Simulation summary

formula & symmetry & method & remark & result \\
\hline
CeRu4P12 & Im-3 & vdW-DF2 & - & unit cell volume (Z = 2) 578.7 Å³ \\
W$_2$MoPt & Pmmm, orthorhombic & optB88-vdW & - & unit cell volume (4 atoms) 63.89 Å³ \\
ZnBe$_4$Se$_5$ & I$\bar{4}$, tetragonal & r2SCAN meta-GGA & - & unit cell volume (Z = 2) 363.8 Å³ \\
LaCo$_2$As$_2$ & I4/mmm, tetragonal & SevenNet-l3i5 (machine-learned potential) & - & unit cell volume 174.1 Å³; number of atoms in the cell 10 \\
CaAl3Au4 & P4/mmm & r2SCAN meta-GGA & - & unit cell volume (Z = 1) 142.3 Å³ \\
RbSr$_2$As$_5$ & Cmc2$_1$, orthorhombic & r2SCAN+rVV10 & - & unit cell volume (Z = 4) 892.5 Å³; volume per atom 27.89 Å³ \\
InAsSe & Pnma, orthorhombic & r2SCAN+rVV10 & - & unit cell volume (12 atoms) 321.4 Å³; volume per atom 26.78 Å³ \\
NbTiN & P4/nmm, tetragonal & vdW-DF3-opt2 & - & unit cell volume 77.30 Å³; number of formula units Z 2 \\
TiNbAl4 & F222 & PET-OMat-S (machine-learned potential) & - & unit cell volume 400.5 Å³; number of formula units Z 4 \\
simmonsite Na$_2$LiAlF$_6$ & - & r2SCAN meta-GGA & - & unit cell volume (20 atoms) 206.8 Å³ \\
CuPt-ordered GaAlAs$_2$ & - & GGA-PBEsol & - & unit cell volume (hexagonal axes) 273.8 Å³; number of atoms in the cell 12; volume per atom 22.82 Å³ \\
CuCd2GaTe4 & I-42m & r2SCAN+rVV10 & - & unit cell volume 489.3 Å³; number of formula units Z 2 \\
La2FeRhGe4 & Amm2 & r2SCAN meta-GGA & - & unit cell volume (16 atoms) 326.7 Å³; volume per atom 20.42 Å³ \\
Al$_{20}$Si$_4$P$_{15}$ & Pmma, orthorhombic & r2SCAN meta-GGA & - & unit cell volume 1576 Å³; number of atoms in the cell 78 \\
Li$_4$SBr$_2$ & P4$_1$22, tetragonal & r2SCAN meta-GGA & - & unit cell volume (Z = 4) 609.3 Å³ \\
NaCuF2 & R-3m & GGA-PBEsol & - & unit cell volume (hexagonal axes, Z = 3) 169.6 Å³ \\
double perovskite Ca$_2$FeSbO$_6$ & - & r2SCAN+U & - & unit cell volume (Z = 2) 233.6 Å³ \\
Nb2GaSi3 & Amm2 & r2SCAN meta-GGA & - & unit cell volume (12 atoms) 181.9 Å³; volume per atom 15.16 Å³ \\
CuAu-I-type MnPd & - & DFT-LDA & not the ground state & unit cell volume (Z = 1) 27.71 Å³ \\
HfRuI$_6$ & P$\bar{3}$1m, trigonal & rVV10 & - & unit cell volume 285.9 Å³; number of formula units Z 1 \\
zinc-blende AlP & - & CHGNet 0.3.0 (machine-learned potential) & - & unit cell volume (8 atoms) 167.5 Å³; volume per atom 20.93 Å³ \\
YAP (YAlO$_3$) & - & revPBE & - & unit cell volume (Z = 4) 212.6 Å³ \\
monazite-type SrCrO$_4$ & - & revTPSS & - & unit cell volume (Z = 4) 347.5 Å³ \\
Na$_2$Zn$_2$AsSb & P4mm, tetragonal & GGA-PBEsol & - & unit cell volume 131.4 Å³; number of formula units Z 1 \\